First-principles data

PBEsol predicts that Fe4NbSc (#216) (remark: without LO-TO splitting) has a highest zone-center phonon frequency of 376 cm⁻¹.
rVV10 gives AlSbSe4 (#12) a volume of 25.0 Å³ per atom.
r2SCAN+rVV10 predicts that C14H22Cl4N4 (#2) has an elastic constant (C11) of 31.5 GPa, an elastic constant (C12) of 16.8 GPa, an elastic constant (C13) of 15.8 GPa, an elastic constant (C22) of 29.7 GPa, an elastic constant (C23) of 12.9 GPa and an elastic constant (C33) of 16.8 GPa.
r2SCAN+U shifted to the HSE06 gap predicts that BaFe2HoO5 (#51) has a refractive index at 589 nm (along a) of 2.34, a refractive index at 589 nm (along b) of 2.29 and a refractive index at 589 nm (along c) of 2.22.
GW (G₀W₀@r2SCAN) gives O8SiSn6 (#216) a computed band gap of 2.87 eV.
GW (G₀W₀@r2SCAN) predicts that melilite-type Be2Dy2GeO7 (remark: 4f levels left out) has a computed least direct gap of 7.32 eV, a quasiparticle weight at valence top of 0.79 and a quasiparticle weight at conduction bottom of 0.85.
r2SCAN+rVV10 gives monolayer WS2 on Rh(100) a unrelaxed work of separation of 1.69 J/m², a spacing of 2.21 Å, a work function of the contact of 5.20 eV and a change of vacuum level on adding the sheet of -0.458 eV.
r2SCAN+rVV10 gives hexagonal ScAl3C3 (0001)/InSe (0001) [P-6m2] a work of separation of 0.78 J/m² and a shortest distance across of 2.98 Å.
r²SCAN gives Cu3PSSe3 (#8) (remark: signs depend on the cell's orientation) a piezoelectric stress coefficient (e31) of 0.03 C/m², a piezoelectric stress coefficient (e32) of 0.01 C/m², a piezoelectric stress coefficient (e33) of 0.05 C/m² and a piezoelectric stress coefficient (e35) of 0.00 C/m².
r²SCAN predicts that Ga3GdNi2 (#191) has a states at the Fermi level per eV per atom of its element (Gd 5d) of 0.57, a states at the Fermi level per eV per atom of its element (Gd 4f) of 0.038, a states at the Fermi level per eV per atom of its element (Ni 3d) of 0.59, a states at the Fermi level per eV per atom of its element (Ga 4s) of 0.023 and a states at the Fermi level per eV per atom of its element (Ga 4p) of 0.30.
r2SCAN+U predicts that Ca2InMoO6 (C2/m) has a quadrupole coupling size (In) of 172 MHz, a highest NQR line (In) of 28.6 MHz, a field gradient Vzz (Mo) of 6.43 ×10²¹ V/m², a field gradient's asymmetry (Mo) of 0.23, a quadrupole coupling size (Mo) of 3.42 MHz and a highest NQR line (Mo) of 1.02 MHz.
r2SCAN+rVV10 predicts that Gd2I2Sn (#164) has a mean spins with what they induce (Gd) of 7 μB.